Simulation summary

[r2SCAN+rVV10] monoclinic AgIn₃₆Te₁₇Se₁₈ (Cm): ΔHf = -0.49 eV/atom
[DFT-r2SCAN] orthorhombic PtGeTe (Pca2₁): ΔHf = -0.49 eV/atom
[DFT-PBEsol] tetragonal Ca-Au-Al compound CaAuAl (P4/nmm): ΔHf = -0.67 eV/atom
[DFT-r2SCAN] cubic Li-Sc-Cu-Al compound LiScCuAl (F4̄3m): ΔHf = -0.40 eV/atom
[r2SCAN+rVV10] orthorhombic K₂ZnGe₂O₆ (C222₁): ΔHf = -1.94 eV/atom
[r2SCAN+rVV10] rhombohedral sodium uranium iodide (Na₂UI₆) (R3̄): ΔHf = -1.26 eV/atom
[DFT-r2SCAN] rhombohedral magnesium bismuth sulfide (Mg₂BiS) (R3̄m): ΔHf = -0.87 eV/atom
[r2SCAN+SOC] orthorhombic Zr-V-Ir compound Zr₃V₃Ir₂ (Pmm2) (remark: doubtful: it includes the strain energy of another functional's geometry): ΔHf = -0.35 eV/atom